First-principles data

Ca2NpRb3S6 (C2/m) | r2SCAN+rVV10 | Bader volume averaged over Rb sites 27.5 Å^3 | Bader volume averaged over Ca sites 13.6 Å^3 | Bader volume averaged over Np sites 18.3 Å^3 | Bader volume averaged over S sites 33.4 Å^3
BaMgPd (P4/nmm) | r2SCAN | Bader volume averaged over Ba sites 33.2 Å^3 | Bader volume averaged over Mg sites 8.2 Å^3 | Bader volume averaged over Pd sites 44.2 Å^3
BaSr2InN (P4/mmm) | r2SCAN+rVV10 | Bader volume averaged over Ba sites 29.9 Å^3 | Bader volume averaged over Sr sites 22.1 Å^3 | Bader volume averaged over In sites 58.3 Å^3 | Bader volume averaged over N sites 21.8 Å^3
Sc2ZrZn9 (R-3m) | r2SCAN | Bader volume averaged over Sc sites 12.2 Å^3 | Bader volume averaged over Zr sites 17.7 Å^3 | Bader volume averaged over Zn sites 16.6 Å^3
AlLa6Zn5 (Cmmm) | r2SCAN | Bader volume averaged over La sites 25.8 Å^3 | Bader volume averaged over Zn sites 27.1 Å^3 | Bader volume averaged over Al sites 30.1 Å^3
Sc3Zr4Ti (Pmm2) | r2SCAN | Bader volume averaged over Sc sites 15.2 Å^3 | Bader volume averaged over Zr sites 27.9 Å^3 | Bader volume averaged over Ti sites 24.9 Å^3
Sr3PtZn2 (Pnma) | r2SCAN | Bader volume averaged over Sr sites 24.1 Å^3 | Bader volume averaged over Pt sites 35.4 Å^3 | Bader volume averaged over Zn sites 37.9 Å^3
FeNiTi4 (F-43m) | r2SCAN | Bader volume averaged over Ti sites 12.6 Å^3 | Bader volume averaged over Fe sites 19.5 Å^3 | Bader volume averaged over Ni sites 20.1 Å^3
BrLiO2Po (P21/m) | r2SCAN | Bader volume averaged over Li sites 3.5 Å^3 | Bader volume averaged over Po sites 18.6 Å^3 | Bader volume averaged over O sites 16.4 Å^3 | Bader volume averaged over Br sites 38.7 Å^3
wilhelmkleinite (As2Fe2H2O10Zn) | r2SCAN+U | Bader volume averaged over Zn sites 9.0 Å^3 | Bader volume averaged over Fe sites 7.7 Å^3 | Bader volume averaged over H sites 1.9 Å^3 | Bader volume averaged over As sites 7.6 Å^3 | Bader volume averaged over O sites 14.4 Å^3
Nb3S6Sn (P6322) | r2SCAN | Bader volume averaged over Sn sites 24.1 Å^3 | Bader volume averaged over Nb sites 13.1 Å^3 | Bader volume averaged over S sites 24.6 Å^3
Al2Pd3Ti (P4/mmm) | r2SCAN | Bader volume averaged over Ti sites 11.2 Å^3 | Bader volume averaged over Pd sites 21.4 Å^3 | Bader volume averaged over Al sites 6.3 Å^3
Ca3Pd4Si2 (C2/m) | r2SCAN | Bader volume averaged over Ca sites 14.3 Å^3 | Bader volume averaged over Pd sites 24.6 Å^3 | Bader volume averaged over Si sites 20.6 Å^3
Rb2Se2SnTe (P-1) | r2SCAN+rVV10 | Bader volume averaged over Rb sites 30.5 Å^3 | Bader volume averaged over Sn sites 22.8 Å^3 | Bader volume averaged over Te sites 55.4 Å^3 | Bader volume averaged over Se sites 44.2 Å^3
Ca2NiCu (P21/m) | r2SCAN | Bader volume averaged over Ca sites 15.9 Å^3 | Bader volume averaged over Ni sites 29.6 Å^3 | Bader volume averaged over Cu sites 28.6 Å^3
Ag6CuMg5 (Immm) | r2SCAN | Bader volume averaged over Mg sites 6.2 Å^3 | Bader volume averaged over Cu sites 14.3 Å^3 | Bader volume averaged over Ag sites 27.1 Å^3